Computed values

GaCu6O8 in Fm-3m, #225 by r²SCAN → Cu–O nearest-neighbor distance 1.89 Å, Ga–O nearest-neighbor distance 2.16 Å
Ga4ZnAg3Ba2 in P-4m2, #115 by r²SCAN → Ag–Ga nearest-neighbor distance 2.65 Å, Zn–Ga nearest-neighbor distance 2.65 Å, Ba–Ag nearest-neighbor distance 3.53 Å
EuHfP2O8 in C2/m, #12 by r²SCAN → P–O nearest-neighbor distance 1.50 Å, Hf–O nearest-neighbor distance 2.02 Å, Eu–O nearest-neighbor distance 2.60 Å
TlNpS2O8 in C2/m, #12 by r²SCAN → S–O nearest-neighbor distance 1.45 Å, Np–O nearest-neighbor distance 2.41 Å, Tl–O nearest-neighbor distance 2.96 Å
AuTa4C2S in P-6m2, #187 by r²SCAN → Ta–C nearest-neighbor distance 2.17 Å, Ta–S nearest-neighbor distance 2.57 Å, Ta–Au nearest-neighbor distance 2.88 Å
C9H11BO4 in P-1, #2 by r2SCAN+rVV10 → H–O nearest-neighbor distance 0.98 Å, C–H nearest-neighbor distance 1.08 Å, B–O nearest-neighbor distance 1.35 Å, C–O nearest-neighbor distance 1.35 Å, NN C–C separation 1.39 Å
Ca2SrPN in P4/mmm, #123 by r²SCAN → Ca–N nearest-neighbor distance 2.36 Å, Sr–N nearest-neighbor distance 2.51 Å, Sr–P nearest-neighbor distance 3.34 Å
CoFeLa2 in R3m, #160 by r2SCAN+rVV10 → Fe–Co nearest-neighbor distance 2.33 Å, La–Co nearest-neighbor distance 3.03 Å, La–Fe nearest-neighbor distance 3.03 Å
copper(II) hydrogen selenite in P21/c, #14 by r2SCAN+rVV10 → H–O nearest-neighbor distance 1.00 Å, Se–O nearest-neighbor distance 1.68 Å, Cu–O nearest-neighbor distance 1.95 Å
Y2RuZn3 in R-3m by r²SCAN → NN Zn–Zn separation 2.65 Å, Ru–Zn nearest-neighbor distance 2.71 Å, Y–Ru nearest-neighbor distance 3.10 Å
GeO2N in P2/m, #10 by r2SCAN+rVV10 → NN N–N separation 1.09 Å, Ge–O nearest-neighbor distance 1.76 Å
Ac3CeO6 in R-3, #148 by r2SCAN+U → Ce–O nearest-neighbor distance 2.39 Å, Ac–O nearest-neighbor distance 2.48 Å